Calculated properties

Ba2Mg2CuP3 in P6_3/mmc / r2SCAN meta-GGA / shear elastic modulus 40.0 GPa / E 97.4 GPa / transverse contraction ratio 0.22 / mass per unit volume 4.08 g cm⁻³ / bulk modulus (K) 57.6 GPa / elastic anisotropy (universal index) 0.02
TaGeAs in I4mm / r2SCAN meta-GGA / mean density of states in a window of roughly ±0.2 eV centred on EF 0.389 states/eV per atom / Fermi velocity averaged over the Fermi surface 7.467 10⁵ m/s
Mo2S7 in P3 / r²SCAN+rVV10 / net spin moment 0.00 μ_B/atom
SrCaMgSbP in Cmc2_1, n-type conduction / r²SCAN+SOC / absolute Seebeck coefficient S(T = 900 K) at doping level N = 1e+18 cm⁻³ -562 uV/K / absolute Seebeck coefficient S(T = 900 K) at doping level N = 1e+19 cm⁻³ -369 uV/K / absolute Seebeck coefficient S(T = 900 K) at doping level N = 1e+20 cm⁻³ -190 uV/K / absolute Seebeck coefficient S(T = 900 K) at doping level N = 1e+21 cm⁻³ -84 uV/K
Cs3Ag2CdF9 in P-3m1 / r²SCAN shifted to the HSE06 gap / RI at 589 nm (polarization ⊥ c) 0.17 / index of refraction along c at a wavelength of 589 nm 0.29
FeAl in R-3m / r2SCAN meta-GGA / shortest Fe–Al distance 2.47 Å / Fe–Fe nearest-neighbor distance 2.48 Å
Ba4Sb3 in I-43d / r²SCAN+rVV10 / density of states at the Fermi level with spin-orbit coupling 0.75 per eV per atom
RbCeBe2Cl8 in R-3 / r²SCAN+U / shortest Be–Cl distance 1.93 Å / shortest Ce–Cl distance 2.79 Å / shortest Rb–Cl distance 3.63 Å
amorphous Mg2Ta2O7 on GaN / dielectric-dependent PBE0 (remark: a learned potential made the glass) / computed Eg of the dielectric 6.292 eV
SrPuO3 in Imma / r2SCAN meta-GGA / effective electron mass in the b direction 3.1 m₀ / electron effective mass along a 36 m₀
LaMo6Te8 in R-3 / r²SCAN+rVV10 / unscreened Drude plasma frequency ħω_p 1.20 eV / lowest bare plasma energy over all polarisations 1.15 eV / energy of the lowest plasmon mode 18.01 eV / solar absorptivity of the opaque material 57 % / VLT (10 nm film) 27 % / width of the hyperbolic region 0.00 eV
PdCo3Ni4Ge4 in P3m1 / DFT (PBEsol) / formation enthalpy -0.24 eV atom⁻¹
K2SrGaBr5 in Cmc2_1 / r²SCAN+rVV10 / Ga quadrupolar coupling constant CQ (absolute value) 15.5 MHz / highest Ga NQR frequency 7.83 MHz
WPt6Zn in P4/mmm, neutral Zn vacancy, 32-atom cell / r2SCAN meta-GGA / mean outward relaxation of the nearest neighbours around the defect -0.017 Å / maximum host-atom displacement 0.046 Å
AgCu4(AsO4)3 in C2/c / r²SCAN+U / energy above the hull (EAH) 0.0 meV per atom / mass per unit volume 5.34 g cm⁻³
YCu8Al4 in I4/mmm / r2SCAN meta-GGA / width of the hyperbolic region 0.00 eV / average interband ε₂ between 800 and 2500 nm 49
WAs2 in C2/m / Eliashberg theory (on r²SCAN's linear response, with PBEsol's spin-orbit correction) / γ (r2SCAN, with SOC correction if any) 3.54 mJ/(mol K²) / anisotropic Eliashberg Tc (r2SCAN, with any spin-orbit correction) 1.7 K / EPC constant λ 0.53 / superconducting Tc within the isotropic approximation to Eliashberg theory 1.5 K / relative spread of the superconducting gap over the Fermi surface (r2SCAN, with any SOC correction) 60 % / clean-limit London penetration depth (r2SCAN, with any spin-orbit correction) 88 nm
Cs2Be2S3 in C2/c / r²SCAN+rVV10 / single-crystal elastic constant C46 4.3 GPa
CaPtAs2 in Cmcm / PET-OMat-S (machine-learned potential) / frequency of the lowest Γ-point optical mode (negative values denote imaginary frequencies) 46.71 cm^-1
ordered Cs0.4Na0.6H in C2/m / DD-r²SCANH / computed bandgap 5.34 eV
C5H5NCl2 in P21/m / r²SCAN+rVV10 / principal EFG component Vzz at the N site 2.25 ×10²¹ V/m² / EFG asymmetry parameter η at the N site 0.68 / N quadrupolar coupling constant CQ (absolute value) 1.11 MHz / highest N NQR frequency 1.02 MHz
Ge4S3Te in C2/m / r2SCAN meta-GGA / mass per unit volume 4.953 g cm⁻³ / mean nearest-neighbour distance 2.641 Å / cell length a 13.18 Å / unit-cell parameter b 3.922 Å / unit cell dimension c 6.744 Å / lattice angle β of the conventional cell 98.48 °
SrAl3In in I4/mmm, random alloy / r2SCAN meta-GGA / formation enthalpy -0.28 eV atom⁻¹
Cr3.75V1.25Si3 in I4/mcm, random substitutional alloy / r2SCAN meta-GGA / mixing energy per atom (ΔE_mix) 2.4 meV per atom / Ω (regular solution model) 0.021 eV per shared site / mass per unit volume 5.71 g cm⁻³ / volume in excess of the Vegard's law prediction 1.0 %